r2SCAN + spin-orbit coupling gives hole transport in zinc-blende AlN a Seebeck coefficient S at T = 300 K and doping concentration 1e+18 cm⁻³ of 742 μV/K, a Seebeck coefficient S at T = 300 K and doping concentration 1e+19 cm⁻³ of 543 μV/K, a Seebeck coefficient S at T = 300 K and doping concentration 1e+20 cm⁻³ of 346 μV/K and a Seebeck coefficient S at T = 300 K and doping concentration 1e+21 cm⁻³ of 156 μV/K. r2SCAN+rVV10 gives Bi4O4ICl3 in No. 99 a number of 5p electrons per iodine atom in filled states of 5.3, an iodine 5p band centre (filled states only, valence band top at zero) of -1.37 eV, a number of 3p electrons per chlorine atom in filled states of 5.5 and a chlorine 3p band centre (filled states only, valence band top at zero) of -2.47 eV. r2SCAN+U gives Mn17O4(AsO6)2(AsO4)4 in No. 2 a B_0 of 125 GPa. DFT-r2SCAN gives Y4MgS7 in No. 8 an ε_inf of 6.23, an ionic dielectric constant ε_ion of 21.1, a refraction index of 2.50, a double refraction of 0.095, a sub-bandgap reflectance of 0.183 and an electronic dipole polarizability of 40.2 Å³ per formula unit. DFT-r2SCAN gives YBO2Te in Cmc21 an average volume of yttrium atoms by Bader partitioning of 14.8 Å³, an average volume of boron atoms by Bader partitioning of 1.7 Å³, an average volume of oxygen atoms by Bader partitioning of 16.5 Å³ and an average volume of tellurium atoms by Bader partitioning of 49.4 Å³. DFT-r2SCAN predicts that FeTi5N6 in C2/m has an average Bader charge of Fe of 1.27 e, an average Bader charge of Ti of 1.89 e and an average Bader charge of N of -1.78 e. DFT-r2SCAN gives alpha-SrMnO3 in No. 194 a total magnetic moment per atom of 0.0 μB per atom. DFT-PBEsol gives scheelite-type CaMoO4 in I41/a an a-axis length of 5.210 Å, a c-axis lattice parameter of 11.31 Å, a ρ of 4.329 g/cm³ and an average nearest-neighbor distance of 1.887 Å. In the lab, it shows a = 5.24, c = 11.46 Å (H0_4) and a density of 4.256 g/cm³ (powellite (scheelite type), 298 K, X-ray density, X-ray diffraction). r2SCAN+rVV10 with HSE06 band edges predicts that a film of Ir(111) on lithium niobate-type LiNbO3(11−20) has a Schottky barrier Φ_n of 1.41 eV. DFT-r2SCAN gives Ti2CoNi in No. 38 a total magnetic moment per atom of 0.0 μB per atom. DFT-r2SCAN gives In3Ga3P4Sb2 in P3m1 an a-axis length of 4.170 Å, a c-axis lattice parameter of 20.59 Å, a ρ of 4.933 g/cm³, an average nearest-neighbor distance of 2.497 Å, a shortest bond length from Ga to its first coordination sphere of 2.357 Å and a longest Ga–neighbour distance in the first coordination sphere of 2.654 Å. r2SCAN+rVV10 predicts that the (001) surface of BaMg2Sb2 in I4/mmm (ending in half a plane of Ba over Sb) has a direction-averaged surface stress (tensile positive) of -0.8 N/m.